DFT results

Au₄Ag₂Ca (I4/mmm)
functional: DFT-r2SCAN
energy above hull: 6 meV/atom
cohesive energy: 3.45 eV/atom
states at Fermi level: 0.33 per eV per atom
unenhanced Sommerfeld coefficient: 5.46 mJ/(mol K²)
density: 12.65 g/cm³
formation energy with spin-orbit coupling: -0.374 eV/atom

AgPdSb₄ (P4/mmm)
functional: PBEsol+DMFT
electronic heat capacity coefficient γ: 5.610 mJ/(mol K²)

B19 PtV
functional: DFT-r2SCAN
isochoric heat capacity (50 K): 12.0 J/(mol K)
isochoric heat capacity (100 K): 30.2 J/(mol K)
isochoric heat capacity (200 K): 43.2 J/(mol K)
isochoric heat capacity (298 K): 46.6 J/(mol K)
isochoric heat capacity (600 K): 49.0 J/(mol K)
isochoric heat capacity (1000 K): 49.6 J/(mol K)

BeMgSi₂As₄ (I-4)
functional: DFT-PBEsol
lowest optical phonon at the zone centre (negative if imaginary): 84.32 cm⁻¹
mean linear thermal expansion coefficient at 300 K: 4.420 10⁻⁶/K
mean Grüneisen parameter at 300 K: 0.558
heat capacity at constant pressure at 300 K: 172.56 J/(mol K)
entropy at 298.15 K: 211.12 J/(mol K)

Cr₆TbGe₆ (Amm2)
functional: DFT-r2SCAN
energy above hull: 0.0 meV/atom
states at Fermi level: 0.33 per eV per atom
unenhanced Sommerfeld coefficient: 10.0 mJ/(mol K²)
density: 7.30 g/cm³
net moment without 4f moments: 0.00 μB per formula unit

Nb2WS4Te2 (P3m1)
functional: PBEsol+DMFT
electronic heat capacity coefficient γ: 20.205 mJ/(mol K²)

W₂TaB (Pmmn)
functional: r2SCAN, harmonic, at constant volume
harmonic heat capacity at 298 K by r2SCAN: 84.0 J/(mol K)

rock salt cesium bromide (CsBr)
functional: DFT (LDA)
mean linear thermal expansion coefficient at 300 K: 27.91 10⁻⁶/K
mean Grüneisen parameter at 300 K: 1.475
heat capacity at constant pressure at 300 K: 51.28 J/(mol K)
entropy at 298.15 K: 112.12 J/(mol K)
measured: CsBr (Pm-3m): standard entropy = 113 J/(mol K) (298 K); CsBr (cubic, Pm-3m): linear thermal expansion coefficient = 48 10⁻⁶/K (single crystal), heat capacity = 51.76 J/(mol K); CsBr (phase not stated): Grüneisen parameter = 1.93 (at normal volume (V/V0 = 1))

Sc6WSb2 (P-62m)
functional: DFT-r2SCAN
energy above hull: 33 meV/atom
cohesive energy: 4.70 eV/atom
states at Fermi level: 0.37 per eV per atom
unenhanced Sommerfeld coefficient: 7.83 mJ/(mol K²)
density: 5.61 g/cm³
formation energy with spin-orbit coupling: -0.561 eV/atom

TiBe12 (I4/mmm)
functional: DFT-r2SCAN
energy above hull: 0.0 meV/atom
cohesive energy: 4.02 eV/atom
states at Fermi level: 0.22 per eV per atom
unenhanced Sommerfeld coefficient: 6.6 mJ/(mol K²)
density: 2.33 g/cm³
measured: density = 2.288 g/cm³ (X-ray density)

Sn₅Ni₃Ca₂ (Ibam)
functional: DFT-r2SCAN
energy above hull: 31 meV/atom
cohesive energy: 3.84 eV/atom
states at Fermi level: 0.38 per eV per atom
unenhanced Sommerfeld coefficient: 9.0 mJ/(mol K²)
density: 6.72 g/cm³
formation energy with spin-orbit coupling: -0.400 eV/atom

Bi₂RhY (P4/nmm)
functional: PBEsol+DMFT
electronic heat capacity coefficient γ: 7.596 mJ/(mol K²)